Compound; Symmetry; Functional; Remark; Result; expt.
3C-SiC; -; Boltzmann equation in r2SCAN; -; "ratio of coherence conductivity κc to total lattice thermal conductivity κL at room temperature (BTE with the r2SCAN functional) 1.00 %; κL anisotropy (max/min) at room temperature from the r²SCAN phonon BTE 1.00; lowest directional κL at room temperature (r2SCAN, phonon BTE) 491.53 W/m-K; mode-averaged phonon linewidth normalized by frequency at room temperature with the r2SCAN meta-GGA 0.1 %; average κL (r2SCAN, 300 K) 491.53 W/m-K"; thermal conductivity = 4.9 W/(cm K), or 490 W/(m K) (β)
Sc3AlN2; P63/mmc; Boltzmann equation in r2SCAN; -; "ratio of coherence conductivity κc to total lattice thermal conductivity κL at room temperature (BTE with the r2SCAN functional) 2.12 %; mean relative phonon linewidth at room temperature (BTE, r2SCAN) 2.13 %"; -
Bi2Te2S; R-3m; Boltzmann equation in r2SCAN+rVV10; relaxed again to a volume 8% larger than its try's; "ratio of coherence conductivity κc to total lattice thermal conductivity κL at room temperature (BTE with the r2SCAN functional) 5.00 %; κL anisotropy (max/min) at room temperature from the r²SCAN phonon BTE 3.88; lowest directional κL at room temperature (r2SCAN, phonon BTE) 0.74 W/m-K; mean relative phonon linewidth at room temperature (BTE, r2SCAN) 2.80 %; average lattice thermal conductivity at room temperature from the Boltzmann transport equation with r2SCAN 2.16 W/m-K"; -
Na3FeO3; P21/c; Boltzmann equation in r2SCAN; -; "ratio of coherence conductivity κc to total lattice thermal conductivity κL at room temperature (BTE with the r2SCAN functional) 21.36 %; mode-averaged phonon linewidth normalized by frequency at room temperature with the r2SCAN meta-GGA 3.2 %"; -
Mg4TeSe2S; P-4m2; Boltzmann equation in r2SCAN+rVV10; -; "ratio of coherence conductivity κc to total lattice thermal conductivity κL at room temperature (BTE with the r2SCAN functional) 0.81 %; κL anisotropy (max/min) at room temperature from the r²SCAN phonon BTE 1.85; lowest directional κL at room temperature (r2SCAN, phonon BTE) 6.16 W/m-K; mean relative phonon linewidth at room temperature (BTE, r2SCAN) 0.81 %; average lattice thermal conductivity at room temperature from the Boltzmann transport equation with r2SCAN 9.65 W/m-K; average lattice thermal conductivity at room temperature for a grain size of 20 nm (r2SCAN+rVV10) 2.82 W/m-K"; -
Pb2TeO5; C2/c; Boltzmann equation in r2SCAN; -; "ratio of coherence conductivity κc to total lattice thermal conductivity κL at room temperature (BTE with the r2SCAN functional) 25.87 %; r2SCAN anisotropy ratio (max/min) of the lattice thermal conductivity κL at room temperature 1.89; lattice thermal conductivity along the least conductive direction at room temperature (r2SCAN) 1.02 W/m-K; mode-averaged phonon linewidth normalized by frequency at room temperature with the r2SCAN meta-GGA 5.1 %; average lattice thermal conductivity at room temperature from the Boltzmann transport equation with r2SCAN 1.40 W/m-K"; -
stannite Cu2ZnGeSe4; I-42m; Boltzmann equation in r2SCAN; -; "ratio of coherence conductivity κc to total lattice thermal conductivity κL at room temperature (BTE with the r2SCAN functional) 1.91 %; mean relative phonon linewidth at room temperature (BTE, r2SCAN) 2.29 %"; -
CdInSbTe; R3m; Boltzmann equation in r2SCAN+rVV10; -; "ratio of coherence conductivity κc to total lattice thermal conductivity κL at room temperature (BTE with the r2SCAN functional) 1.00 %; κL anisotropy (max/min) at room temperature from the r²SCAN phonon BTE 1.07; lowest directional κL at room temperature (r2SCAN, phonon BTE) 5.07 W/m-K; mean relative phonon linewidth at room temperature (BTE, r2SCAN) 1.90 %; average lattice thermal conductivity at room temperature from the Boltzmann transport equation with r2SCAN 5.30 W/m-K"; -
CsYZnTe3; Cmcm; Boltzmann equation in r2SCAN+rVV10; -; "ratio of coherence conductivity κc to total lattice thermal conductivity κL at room temperature (BTE with the r2SCAN functional) 7.65 %; κL anisotropy (max/min) at room temperature from the r²SCAN phonon BTE 3.54; lowest directional κL at room temperature (r2SCAN, phonon BTE) 0.55 W/m-K; mean relative phonon linewidth at room temperature (BTE, r2SCAN) 2.23 %; average lattice thermal conductivity at room temperature from the Boltzmann transport equation with r2SCAN 1.24 W/m-K"; -
CaSnO3; Pnma; Boltzmann equation in r2SCAN; -; "ratio of coherence conductivity κc to total lattice thermal conductivity κL at room temperature (BTE with the r2SCAN functional) 7.85 %; κL anisotropy (max/min) at room temperature from the r²SCAN phonon BTE 1.07; lattice thermal conductivity along the least conductive direction at room temperature (r2SCAN) 6.59 W/m-K; mean relative phonon linewidth at room temperature (BTE, r2SCAN) 1.96 %; average lattice thermal conductivity at room temperature from the Boltzmann transport equation with r2SCAN 6.84 W/m-K"; thermal conductivity = 0.0327 W/(cm K) (ceramic, 318.7 K, sample density 5.08 g/cm3, water absorption 0.57%, longitudinal heat flow)
BaCaSn2Te2O12; P21; Boltzmann equation in r2SCAN; -; "ratio of coherence conductivity κc to total lattice thermal conductivity κL at room temperature (BTE with the r2SCAN functional) 9.63 %; r2SCAN anisotropy ratio (max/min) of the lattice thermal conductivity κL at room temperature 1.6; lattice thermal conductivity along the least conductive direction at room temperature (r2SCAN) 3.51 W/m-K; mode-averaged phonon linewidth normalized by frequency at room temperature with the r2SCAN meta-GGA 1.5 %; average lattice thermal conductivity at room temperature from the Boltzmann transport equation with r2SCAN 4.53 W/m-K"; -
PbSiTe2; Pm; Boltzmann equation in r2SCAN+rVV10; -; "ratio of coherence conductivity κc to total lattice thermal conductivity κL at room temperature (BTE with the r2SCAN functional) 5.70 %; κL anisotropy (max/min) at room temperature from the r²SCAN phonon BTE 2.34; lowest directional κL at room temperature (r2SCAN, phonon BTE) 0.94 W/m-K; mean relative phonon linewidth at room temperature (BTE, r2SCAN) 4.36 %; r²SCAN+rVV10 κl,avg at room temperature 1.52 W/m-K"; -
clinopyroxene CaZnGe2O6; C2/c; Boltzmann equation in r2SCAN; -; "ratio of coherence conductivity κc to total lattice thermal conductivity κL at room temperature (BTE with the r2SCAN functional) 12.93 %; κL anisotropy (max/min) at room temperature from the r²SCAN phonon BTE 1.78; lowest directional κL at room temperature (r2SCAN, phonon BTE) 3.14 W/m-K; mean relative phonon linewidth at room temperature (BTE, r2SCAN) 2.44 %; average κL (r2SCAN, 300 K) 4.16 W/m-K"; -
PoSe2; C2/m; Boltzmann equation in r2SCAN+rVV10; -; "ratio of coherence conductivity κc to total lattice thermal conductivity κL at room temperature (BTE with the r2SCAN functional) 2.27 %; κL anisotropy (max/min) at room temperature from the r²SCAN phonon BTE 3.47; lowest directional κL at room temperature (r2SCAN, phonon BTE) 1.05 W/m-K; mean relative phonon linewidth at room temperature (BTE, r2SCAN) 3.13 %; average lattice thermal conductivity at room temperature from the Boltzmann transport equation with r2SCAN 2.73 W/m-K"; -
sulvanite-type Cu3TaSe4; -; Boltzmann equation in r2SCAN; -; "ratio of coherence conductivity κc to total lattice thermal conductivity κL at room temperature (BTE with the r2SCAN functional) 1.65 %; κL anisotropy (max/min) at room temperature from the r²SCAN phonon BTE 1.00; lowest directional κL at room temperature (r2SCAN, phonon BTE) 5.66 W/m-K; mean relative phonon linewidth at room temperature (BTE, r2SCAN) 1.93 %; average κL (r2SCAN, 300 K) 5.66 W/m-K"; -
ScSbO4; P21/c; Boltzmann equation in r2SCAN; -; "ratio of coherence conductivity κc to total lattice thermal conductivity κL at room temperature (BTE with the r2SCAN functional) 2.00 %; κL anisotropy (max/min) at room temperature from the r²SCAN phonon BTE 1.20; lowest directional κL at room temperature (r2SCAN, phonon BTE) 19.92 W/m-K; mean relative phonon linewidth at room temperature (BTE, r2SCAN) 1.10 %; average lattice thermal conductivity at room temperature from the Boltzmann transport equation with r2SCAN 21.30 W/m-K"; -
MgCd2S3; Cmc21; Boltzmann equation in r2SCAN+rVV10; -; "ratio of coherence conductivity κc to total lattice thermal conductivity κL at room temperature (BTE with the r2SCAN functional) 1.00 %; κL anisotropy (max/min) at room temperature from the r²SCAN phonon BTE 1.23; lowest directional κL at room temperature (r2SCAN, phonon BTE) 5.64 W/m-K; mean relative phonon linewidth at room temperature (BTE, r2SCAN) 1.30 %; average lattice thermal conductivity at room temperature from the Boltzmann transport equation with r2SCAN 6.24 W/m-K"; -
KGaAl2SnP4; P3m1; Boltzmann equation in r2SCAN+rVV10; -; "ratio of coherence conductivity κc to total lattice thermal conductivity κL at room temperature (BTE with the r2SCAN functional) 0.67 %; lattice thermal conductivity anisotropy κ_max/κ_min at room temperature (dispersion-corrected r2SCAN) 6.3; lowest directional κL at room temperature (r2SCAN+vdW) 2.11 W/m-K; r2SCAN+vdW average phonon linewidth-to-frequency ratio at room temperature 0.6 %; average lattice thermal conductivity at room temperature from the Boltzmann transport equation with r2SCAN 9.64 W/m-K"; -
Ba3Ga4O9; P-1; Boltzmann equation in r2SCAN; -; "ratio of coherence conductivity κc to total lattice thermal conductivity κL at room temperature (BTE with the r2SCAN functional) 24.46 %; r2SCAN anisotropy ratio (max/min) of the lattice thermal conductivity κL at room temperature 1.25; lattice thermal conductivity along the least conductive direction at room temperature (r2SCAN) 1.38 W/m-K; mode-averaged phonon linewidth normalized by frequency at room temperature with the r2SCAN meta-GGA 3.1 %; average lattice thermal conductivity at room temperature from the Boltzmann transport equation with r2SCAN 1.51 W/m-K"; -
SrSi4O9; P321; Boltzmann equation in r2SCAN; -; "ratio of coherence conductivity κc to total lattice thermal conductivity κL at room temperature (BTE with the r2SCAN functional) 17.09 %; mean relative phonon linewidth at room temperature (BTE, r2SCAN) 1.05 %"; -
LiY2TlO; P4/mmm; Boltzmann equation in r2SCAN; -; "ratio of coherence conductivity κc to total lattice thermal conductivity κL at room temperature (BTE with the r2SCAN functional) 2.06 %; mode-averaged phonon linewidth normalized by frequency at room temperature with the r2SCAN meta-GGA 2.4 %"; -
Ga2GeS; I-42d; Boltzmann equation in r2SCAN; -; "ratio of coherence conductivity κc to total lattice thermal conductivity κL at room temperature (BTE with the r2SCAN functional) 2.13 %; κL anisotropy (max/min) at room temperature from the r²SCAN phonon BTE 1.01; lowest directional κL at room temperature (r2SCAN, phonon BTE) 9.34 W/m-K; mean relative phonon linewidth at room temperature (BTE, r2SCAN) 1.60 %; average κL (r2SCAN, 300 K) 9.36 W/m-K"; -
Cu2BeSiTe4; I-4; Boltzmann equation in r2SCAN+rVV10; -; "ratio of coherence conductivity κc to total lattice thermal conductivity κL at room temperature (BTE with the r2SCAN functional) 0.41 %; κL anisotropy (max/min) at room temperature from the r²SCAN phonon BTE 1.04; lowest directional κL at room temperature (r2SCAN, phonon BTE) 12.21 W/m-K; r2SCAN+vdW average phonon linewidth-to-frequency ratio at room temperature 0.8 %; average lattice thermal conductivity at room temperature from the Boltzmann transport equation with r2SCAN 12.50 W/m-K"; -
Mg2HgZnS4; I-42m; Boltzmann equation in r2SCAN; -; "ratio of coherence conductivity κc to total lattice thermal conductivity κL at room temperature (BTE with the r2SCAN functional) 4.00 %; κL anisotropy (max/min) at room temperature from the r²SCAN phonon BTE 1.49; lowest directional κL at room temperature (r2SCAN, phonon BTE) 2.88 W/m-K; mean relative phonon linewidth at room temperature (BTE, r2SCAN) 2.00 %; average κL (r2SCAN, 300 K) 3.82 W/m-K"; -
RbAgHfTe3; P21/m; Boltzmann equation in r2SCAN+rVV10; -; "ratio of coherence conductivity κc to total lattice thermal conductivity κL at room temperature (BTE with the r2SCAN functional) 10.10 %; κL anisotropy (max/min) at room temperature from the r²SCAN phonon BTE 3.44; lowest directional κL at room temperature (r2SCAN, phonon BTE) 0.48 W/m-K; mean relative phonon linewidth at room temperature (BTE, r2SCAN) 3.78 %; average lattice thermal conductivity at room temperature from the Boltzmann transport equation with r2SCAN 1.07 W/m-K; average lattice thermal conductivity at room temperature for a grain size of 20 nm (r2SCAN+rVV10) 0.549 W/m-K"; -